First-principles data

Q: What does DFT (r2SCAN) give for Hf2ON2 (space group P1)?
A: The density of states effective mass for electrons is 0.69 m0, the effective conduction band density of states (300 K) is 1.4e+19 cm⁻³, the energy difference between the first and second conduction bands is 0.59 eV, the effective hole mass is 2.0 m0, the density of states effective mass of holes is 3.3 m0 and the valence band effective density of states Nv at 300 K is 1.5e+20 cm⁻³.

Q: What does DFT (r2SCAN) give for FrRbSnO₃ (space group C2/c)?
A: The density of states effective mass for electrons is 0.36 m0, the effective conduction band density of states (300 K) is 5.4e+18 cm⁻³, the energy difference between the first and second conduction bands is 2.72 eV, the effective hole mass is 2.2 m0, the density of states effective mass of holes is 7.5 m0 and the valence band effective density of states Nv at 300 K is 5.2e+20 cm⁻³.

Q: What does r2SCAN+rVV10 give for CsLuGeSe₃ (space group P2₁/m)?
A: The density of states effective mass for electrons is 1.6 m0, the effective conduction band density of states (300 K) is 5e+19 cm⁻³, the energy difference between the first and second conduction bands is 0.86 eV, the effective hole mass is 0.91 m0, the density of states effective mass of holes is 2.4 m0 and the valence band effective density of states Nv at 300 K is 9.3e+19 cm⁻³.

Q: What does r2SCAN+rVV10 give for PaHTeS (space group R3m)?
A: The density of states effective mass for electrons is 19 m0, the effective conduction band density of states (300 K) is 2.1e+21 cm⁻³, the energy difference between the first and second conduction bands is 0.15 eV, the effective hole mass is 1.3 m0, the density of states effective mass of holes is 3.8 m0 and the valence band effective density of states Nv at 300 K is 1.9e+20 cm⁻³.

Task: estimate the DFT (r2SCAN) result for TaVO5 (space group P4/n).
Answer: density of states effective mass for electrons 1.8 m0, effective conduction band density of states (300 K) 6e+19 cm⁻³, energy difference between the first and second conduction bands 1.01 eV, effective hole mass 1.9 m0, density of states effective mass of holes 8.6 m0 and valence band effective density of states Nv at 300 K 6.3e+20 cm⁻³

Q: What does r2SCAN+rVV10 give for Y₂SnTe₄ (space group C2/m)?
A: The density of states effective mass for electrons is 0.77 m0, the effective conduction band density of states (300 K) is 1.7e+19 cm⁻³, the energy difference between the first and second conduction bands is 0.51 eV, the effective hole mass is 0.63 m0, the density of states effective mass of holes is 0.83 m0 and the valence band effective density of states Nv at 300 K is 1.9e+19 cm⁻³.

Task: estimate the DFT (r2SCAN) result for wurtzite GaP.
Answer: density of states effective mass for electrons 1.1 m0, effective conduction band density of states (300 K) 2.8e+19 cm⁻³, energy difference between the first and second conduction bands 0.27 eV, effective hole mass 0.61 m0, density of states effective mass of holes 0.98 m0 and valence band effective density of states Nv at 300 K 2.4e+19 cm⁻³
When GaP (phase not stated) is measured, the hole mass is 0.6 m_e (4 K).

Q: What does r2SCAN+rVV10 give for FrRbAg₂Te₂ (space group P-3m1)?
A: The density of states effective mass for electrons is 0.13 m0, the effective conduction band density of states (300 K) is 1.2e+18 cm⁻³, the energy difference between the first and second conduction bands is 0.63 eV, the effective hole mass is 0.39 m0, the density of states effective mass of holes is 1.0 m0 and the valence band effective density of states Nv at 300 K is 2.5e+19 cm⁻³.

Task: estimate the DFT (r2SCAN) result for SmTiO₃Cl (space group C2/m).
Answer: density of states effective mass for electrons 8.9 m0, effective conduction band density of states (300 K) 6.7e+20 cm⁻³, energy difference between the first and second conduction bands 0.20 eV, effective hole mass 4.1 m0, density of states effective mass of holes 13 m0 and valence band effective density of states Nv at 300 K 1.2e+21 cm⁻³

Task: estimate the DFT (r2SCAN) result for Na4Si2S5 (space group P-1).
Answer: density of states effective mass for electrons 1.0 m0, effective conduction band density of states (300 K) 2.6e+19 cm⁻³, energy difference between the first and second conduction bands 0.24 eV, effective hole mass 2.3 m0, density of states effective mass of holes 4.7 m0 and valence band effective density of states Nv at 300 K 2.5e+20 cm⁻³

Task: estimate the DFT (r2SCAN) result for SrZrF₆ (space group R-3m).
Answer: density of states effective mass for electrons 10 m0, effective conduction band density of states (300 K) 7.9e+20 cm⁻³, energy difference between the first and second conduction bands 0.01 eV, effective hole mass 2.9 m0, density of states effective mass of holes 3.8 m0 and valence band effective density of states Nv at 300 K 1.9e+20 cm⁻³

Task: estimate the r2SCAN+U result for NaBaCr₂F₉ (space group P2₁/c).
Answer: density of states effective mass for electrons 14 m0, effective conduction band density of states (300 K) 1.3e+21 cm⁻³, spacing of the two lowest conduction bands in the spin channel of the CBM 0.00 eV, effective hole mass 37 m0, density of states effective mass of holes 17 m0 and valence band effective density of states Nv at 300 K 1.8e+21 cm⁻³